First-principles data

We ran DFT-r2SCAN on the (310) surface of Co4FeGa (C2/m, #12) and found that its E_ads(H) from r2SCAN is -0.63 eV, its E_ads(S) from r2SCAN is -2.234 eV and its E_ads(H) − E_ads(S) (r2SCAN) is 1.60 eV.

When the (0001) surface of Ru3Ta (P-6m2, #187) is calculated with DFT-r2SCAN, the E_ads(H) from r2SCAN is -0.76 eV, the r²SCAN adsorption energy of OH is -0.425 eV and the difference in adsorption energy (H minus OH) at the r2SCAN level is -0.34 eV.